{"compound": "YSc2InN", "space_group": "P4/mmm, No. 123", "system": "-0.75% strain applied along the [110] axis", "method": "hybrid DFT (HSE06)", "lowest Γ-point phonon frequency excluding acoustic modes (imaginary reported as negative) [cm-1]": 113.9}